Simulation summary

Ga2SbS4 in #87, (001) biaxial strain, ε = +1.6% | DFT-HSE06 | lowest optical phonon frequency at Γ (imaginary shown as negative): -51.31 1/cm
Al2SnTe in #122 | DFT (LDA) | lowest optical phonon frequency at Γ (imaginary shown as negative): 59.20 1/cm
Sc2SeO in #166 | DFT-HSE06 | lowest optical phonon frequency at Γ (imaginary shown as negative): 187.2 1/cm
Ta2As in #189 | PET-MAD-S 1.6 (machine-learned potential) | lowest optical phonon frequency at Γ (imaginary shown as negative): -68.18 1/cm
CaAu2P in #8 | DFT-r2SCAN | lowest optical phonon frequency at Γ (imaginary shown as negative): 52.33 1/cm
BaSr3O4 in #221, (001) biaxial strain, ε = +2% | DFT-HSE06 | lowest optical phonon frequency at Γ (imaginary shown as negative): 62.89 1/cm
K3LuTa2O8 in #164, with the lattice vectors of K3LuV2O8 | DFT-r2SCAN | lowest optical phonon frequency at Γ (imaginary shown as negative): -51.98 1/cm | average electronic part of the relative permittivity: 3.160 | n_avg (long-wavelength limit, mean over directions): 1.778 | birefringence Δn (n_e − n_o): 0.058
AlLuO3 in #187 | DFT-PBEsol | lowest optical phonon frequency at Γ (imaginary shown as negative): 138.4 1/cm | average electronic part of the relative permittivity: 3.375 | n_avg (long-wavelength limit, mean over directions): 1.837 | birefringence Δn (n_e − n_o): 0.225 [lab value: AlLuO3 (Pnma): refractive index 1.94 (298 K, Ce-activated)]
Cd4HgS5 in I-4m2 | DFT-r2SCAN | lowest optical phonon frequency at Γ (imaginary shown as negative): 26.13 1/cm
Fe2GaSi in #123 | MACE-MPA-0 (machine-learned potential) | lowest optical phonon frequency at Γ (imaginary shown as negative): 171.2 1/cm
PtNi3O6 in #146, (0001) biaxial strain, ε = +1% | DFT-PBEsol | lowest optical phonon frequency at Γ (imaginary shown as negative): 175.5 1/cm
Cr3MnAl2 in #99 | DFT-PBEsol | lowest optical phonon frequency at Γ (imaginary shown as negative): 162.5 1/cm
In4N3As in #156, ε = -3.6% along [0001], all other strain components zero | DFT-r2SCAN | lowest optical phonon frequency at Γ (imaginary shown as negative): 29.57 1/cm
CaLi2InS4 in I-42m | DFT-HSE06 | lowest optical phonon frequency at Γ (imaginary shown as negative): 106.4 1/cm
Ga2Al2As3Sb in #35, +3% strain applied along the [010] axis | DFT-PBEsol | lowest optical phonon frequency at Γ (imaginary shown as negative): 65.47 1/cm
Li2CdGeSe2Te2 in Fmm2 | DFT-r2SCAN | lowest optical phonon frequency at Γ (imaginary shown as negative): 43.35 1/cm